* Si2ON2 in Cmc21, interstitial N, in the growth that favours it most: r2SCAN with HSE06 band edges formation energy with Fermi level at valence band top (charge +1) 4.45 eV, formation energy with Fermi level at valence band top (charge 0) 5.46 eV, formation energy with Fermi level at valence band top (charge -1) 8.81 eV, formation energy with Fermi level at valence band top (charge -2) 13.38 eV
* monoclinic AgBi2Se3Cl in P21/m, monoclinic, Ag-on-Bi antisite, Wyckoff 2e, fractional coordinates (0.19, 0.25, 0.93), defect formation energy minimized over allowed chemical potentials: r2SCAN+rVV10 with HSE06 band edges (remark: further charges may be stable) formation energy with Fermi level at valence band top (charge 0) 1.70 eV, formation energy with Fermi level at valence band top (charge -1) 1.70 eV, formation energy with Fermi level at valence band top (charge -2) 1.71 eV
* γ-Ca2SiO4, H interstitial, growth conditions giving the lowest defect formation energy: r2SCAN with HSE06 band edges formation energy with Fermi level at valence band top (charge +1) -1.81 eV, formation energy with Fermi level at valence band top (charge -1) 5.65 eV
* orthorhombic Mg2HgS3 in Fdd2, orthorhombic, S self-interstitial, growth conditions giving the lowest defect formation energy: r2SCAN with HSE06 band edges (remark: further charges may be stable) formation energy with Fermi level at valence band top (charge +2) -0.32 eV, formation energy with Fermi level at valence band top (charge +1) 0.56 eV, formation energy with Fermi level at valence band top (charge 0) 1.28 eV, formation energy with Fermi level at valence band top (charge -2) 6.93 eV
* monoclinic Rb2NaAl6F21 in C2, monoclinic, substitutional Ba on the Rb site, growth conditions giving the lowest defect formation energy: r2SCAN with HSE06 band edges (remark: further charges may be stable; By its imaginary polar vibration the perfect crystal would distort at 0 K, and these numbers are for the undistorted form) formation energy with Fermi level at valence band top (charge +1) -6.37 eV, formation energy with Fermi level at valence band top (charge 0) 1.94 eV
* orthorhombic YSi3N5 in P212121, orthorhombic, substitutional C on the N site, at (0.23, 0.15, 0.98) on Wyckoff site 4a, growth optimized to form this defect: r2SCAN with HSE06 band edges formation energy with Fermi level at valence band top (charge +1) 1.69 eV, formation energy with Fermi level at valence band top (charge 0) 2.41 eV, formation energy with Fermi level at valence band top (charge -1) 4.16 eV
* cubic Y(BH4)3 in Fm-3c, cubic, substitutional Be on the B site, in equilibrium with the competing phases the host would decompose into: r2SCAN with HSE06 band edges formation energy with Fermi level at valence band top (charge +1) -1.74 eV, formation energy with Fermi level at valence band top (charge 0) 2.90 eV, formation energy with Fermi level at valence band top (charge -1) 6.06 eV
* rhombohedral ordered GeTe0.25Se0.75 in R3m, rhombohedral, substitutional N on the Se site, growth conditions giving the lowest defect formation energy: r2SCAN+rVV10 with HSE06 band edges formation energy with Fermi level at valence band top (charge 0) 2.67 eV, formation energy with Fermi level at valence band top (charge -1) 2.67 eV
* beta-Cs2I4O11, substitutional S on the O site, 4e site (0.4, 0.03, 0.61), in equilibrium with the decomposition products of the host: r2SCAN with HSE06 band edges (remark: further charges may be stable) formation energy with Fermi level at valence band top (charge +4) 2.87 eV, formation energy with Fermi level at valence band top (charge +3) 4.09 eV, formation energy with Fermi level at valence band top (charge +2) 5.24 eV, formation energy with Fermi level at valence band top (charge +1) 7.04 eV, formation energy with Fermi level at valence band top (charge 0) 8.04 eV
* hexagonal AcCl3 in P63/m, hexagonal, Ac self-interstitial, growth conditions giving the lowest defect formation energy: r2SCAN+rVV10 with HSE06 band edges formation energy with Fermi level at valence band top (charge +3) -13.49 eV, formation energy with Fermi level at valence band top (charge +2) -8.42 eV, formation energy with Fermi level at valence band top (charge +1) -3.20 eV, formation energy with Fermi level at valence band top (charge 0) 2.69 eV, formation energy with Fermi level at valence band top (charge -1) 8.92 eV
* BaAgAs in P63/mmc, Ba on Ag's site, in the growth that favours it most: r2SCAN+rVV10 with HSE06 band edges formation energy with Fermi level at valence band top (charge +1) 1.75 eV, formation energy with Fermi level at valence band top (charge 0) 2.43 eV
* orthorhombic Na2LuMoO4(PO4) in Ibca, orthorhombic, Lu vacancy, growth conditions giving the lowest defect formation energy: r2SCAN with HSE06 band edges (remark: further charges may be stable) formation energy with Fermi level at valence band top (charge +2) 2.28 eV, formation energy with Fermi level at valence band top (charge +1) 3.32 eV, formation energy with Fermi level at valence band top (charge 0) 5.54 eV, formation energy with Fermi level at valence band top (charge -1) 7.42 eV, formation energy with Fermi level at valence band top (charge -2) 8.30 eV, formation energy with Fermi level at valence band top (charge -3) 11.34 eV
* orthorhombic Sb2O3 in Pccn, orthorhombic, substitutional Mg on the Sb site, growth conditions giving the lowest defect formation energy: r2SCAN with HSE06 band edges (remark: further charges may be stable) formation energy with Fermi level at valence band top (charge 0) 2.43 eV, formation energy with Fermi level at valence band top (charge -1) 2.82 eV